With r2SCAN, we obtain for a Fe2 Nd1 Si2(001) slab (I4/mmm, tetragonal) (terminated by a half-occupied layer of Nd over Si) an E$_{surf}$ of 1.9 J m⁻².
With r2SCAN, we obtain for the (101) surface of NiUSe3 (Pnma) (ending in 2 Se over U) an E$_{surf}$ of 0.5 J m⁻².
Calculations on the (0001) surface of Th3N4 (R-3m) with r2SCAN yield an E$_{surf}$ of 1.1 J m⁻².
Calculations on a Ni1 Sn5 Y3(10-10) slab (P-62m, hexagonal) (13.3 Å film) with MACE-MPA-0 (machine-learned potential) yield an E$_{surf}$ of 0.6 J m⁻².
Calculations on a Fe1 Si2 Ti2(100) slab (P4/mbm, tetragonal) (9.0 Å film) with MACE-MPA-0 (machine-learned potential) yield an E$_{surf}$ of 2.5 J m⁻².
With r2SCAN, we obtain for a Ga4 Rh1(001) slab (P-42$_{1}$c, tetragonal) (6.5 Å film) an E$_{surf}$ of 1.1 J m⁻².
Calculations on an Al5 Pb2 Te2(001) slab (P4/m, tetragonal) with r2SCAN+rVV10 yield an E$_{surf}$ of 0.3 J m⁻².
With r2SCAN, we obtain for an Ag1 O32 Sn8 W7(100) slab (P1, triclinic) an E$_{surf}$ of 0.3 J m⁻².
Calculations on the (110) surface of Sc3ZrN4 (Cmmm) (ending in half a plane of Sc over 2 N) with r2SCAN yield an E$_{surf}$ of 3.0 J m⁻².
With r2SCAN, we obtain for a S1 Sc2 Si1(001) slab (I4$_{1}$/amd, tetragonal) an E$_{surf}$ of 0.8 J m⁻².
With r2SCAN, we obtain for a B1 F3 Mg3 O3(10-11) slab (P6$_{3}$/m, hexagonal) an E$_{surf}$ of 0.9 J m⁻².
With r2SCAN, we obtain for an In1 Sn1 V6(001) slab (Pmma, orthorhombic) an E$_{surf}$ of 1.6 J m⁻².
With r2SCAN, we obtain for an orthorhombic dicalcium silicide(100) slab (terminated by Ca over Ca and 2 Si) an E$_{surf}$ of 0.8 J m⁻².
With r2SCAN, we obtain for a Cd1 O11 V4(201) slab (C2/m, monoclinic) an E$_{surf}$ of 0.5 J m⁻².
With PBEsol, we obtain for the (01-15) surface of Li2ZrWO6 (R3) an E$_{surf}$ of 1.2 J m⁻².
With r2SCAN, we obtain for a Fe3 Mn1 Ta2(11-22) slab (P6$_{3}$/mmc, hexagonal) an E$_{surf}$ of 2.8 J m⁻².
With r2SCAN, we obtain for an As1 C1 Cr3(130) slab (Cmcm, orthorhombic) an E$_{surf}$ of 1.1 J m⁻².
Calculations on a Bi1 Na1 Pb2 S4(10-1) slab (P2/m, monoclinic) with r2SCAN+rVV10 yield an E$_{surf}$ of 0.3 J m⁻².
With r2SCAN+rVV10, we obtain for an Ag3 As2 K2 Rb1(0001) slab (R-3m, rhombohedral) an E$_{surf}$ of 0.4 J m⁻².
With r2SCAN+U+rVV10, we obtain for a (-211)-oriented surface of titanium tetrafluoride (TiF$_{4}$) (P1, triclinic) an E$_{surf}$ of 0.3 J m⁻².
Calculations on an ordered GeS$_{0.4}$Se$_{0.4}$Te$_{0.2}$(11-20) slab (R3m, rhombohedral) (5.9 Å film) with HSE12+SOC (remark: doubtful: it includes the strain energy of another functional's geometry) yield an E$_{surf}$ of 0.3 J m⁻².
Calculations on an Ag1 Ga2 Pd8(110) slab (C2/m, monoclinic) (11.4 Å film) with HSE06 (remark: doubtful: it includes the strain energy of another functional's geometry) yield an E$_{surf}$ of 1.4 J m⁻².
With PBEsol, we obtain for a Pt1 Ru1(10-11) slab (P-6m2, hexagonal) an E$_{surf}$ of 2.4 J m⁻².
Calculations on the (111) surface of K2TlBi2F10 (Pmmm) with r2SCAN yield an E$_{surf}$ of 0.3 J m⁻².
With r2SCAN, we obtain for a Bi2 Pb5 S8(130) slab (Cmcm, orthorhombic) an E$_{surf}$ of 0.3 J m⁻².
With r2SCAN, we obtain for a calcium metagermanate perovskite(110) slab (Pnma, orthorhombic) an E$_{surf}$ of 1.2 J m⁻².
Calculations on the (10-10) surface of MoNi5 (P-62m) (15.1 Å film) with EAM (force field) yield an E$_{surf}$ of 1.8 J m⁻².
Calculations on the (10-11) surface of IrF3 (R-3c) (ending in half a plane of Ir over F) with r2SCAN yield an E$_{surf}$ of 1.3 J m⁻².
Calculations on an O4 S1 Te1(001) slab (Cc, monoclinic) with r2SCAN+rVV10 yield an E$_{surf}$ of 0.7 J m⁻².
With r2SCAN, we obtain for a Co1 Fe4 V1(11-21) slab (P3m1, trigonal) an E$_{surf}$ of 2.8 J m⁻².
With r2SCAN, we obtain for an Al1 Cu1 Zn2(100) slab (I4/mmm, tetragonal) (5.6 Å film) an E$_{surf}$ of 1.2 J m⁻².
With r2SCAN+rVV10, we obtain for a K2 P2 Pd1(110) slab (Cmcm, orthorhombic) an E$_{surf}$ of 0.4 J m⁻².